Calculated properties

| Compound | Space group | Method | Result |
|---|---|---|---|
| NaAsS2 | C2/c, no. 15 | PET-OMat-S (machine-learned potential) | volume of the unit cell 375.0 Å³; number of atoms in the cell 16 |
| ordered CdSe0.2Te0.8 | I-4m2, no. 119 | DFT (PBEsol) | volume of the unit cell 657.7 Å³; number of atoms in the cell 20 |
| ReCl6 | P-31m, no. 162 | r2SCAN+rVV10 | volume of the unit cell 165.2 Å³; number of atoms in the cell 7; volume per atom 23.60 Å³ |
| Sn4Ge2S3Te3 | P3m1, no. 156 | PET-OMat-S (machine-learned potential) | volume of the unit cell (Z = 1) 329.1 Å³; volume per atom 27.42 Å³ |
| In2Al5 | C2/m, no. 12 | DFT-LDA | volume of the unit cell 263.2 Å³; number of formula units Z 2 |
| BaPd2As2 | P4/mmm | vdW-DF2 | volume of the unit cell (5 atoms) 124.6 Å³ |
| Tl4Dy3YS8 | R-3m, no. 166 | r2SCAN+rVV10 | volume of the unit cell (hexagonal axes) 1232 Å³; number of formula units Z 3; volume per atom 25.66 Å³ |
| Pb3TiO4 | Pmc2_1, no. 26 | r2SCAN+U+rVV10 | volume of the unit cell (Z = 2) 266.2 Å³; volume per atom 16.64 Å³ |
| CuSnO3 | P6_3/mmc, no. 194 | r2SCAN+U | volume of the unit cell (10 atoms) 112.8 Å³ |
| MgB2O4 | I4/m, no. 87 | MACE-MPA-0 (machine-learned potential) | volume of the unit cell (Z = 2) 142.6 Å³; volume per atom 10.19 Å³ |
| BeCdGeTe4 | I-4 | WC | volume of the unit cell (14 atoms) 409.1 Å³ |
| B2 YMg | Pm-3m, no. 221 | r2SCAN+D3 | volume of the unit cell (Z = 1) 54.40 Å³ |